| compound | symmetry | method | result |
|---|---|---|---|
| In2Ga2SeTe3 | Cm | PBEsol | cell volume V 409.2 Å³; number of formula units Z 2; volume per atom 25.57 Å³ |
| BaCo$_2$Si$_2$ | I4/mmm | HSE06 | cell volume V (10 atoms) 183.8 Å³ |
| HgBrCl | Pnma | r2SCAN+D4 | cell volume V 364.1 Å³; number of atoms in the cell 12 |
| Ag$_2$Hg$_2$CdTe$_4$ | I$\bar{4}$2m | r2SCAN+rVV10 | cell volume V (18 atoms) 526.1 Å³ |
| Sr$_3$MgSnO$_6$ | R$\bar{3}$c | PBEsol | cell volume V (hexagonal axes) 925.3 Å³; number of formula units Z 6 |
| CuAuGe | Cmcm | r²SCAN | cell volume V 187.2 Å³; number of atoms in the cell 12 |
| CdPb$_5$Se$_6$ | C2/m | r²SCAN | cell volume V (24 atoms) 682.1 Å³ |
| CaCo$_7$Al$_{16}$O$_{32}$ | P$\bar{4}$3m | r2SCAN+U | cell volume V (56 atoms) 541.5 Å³ |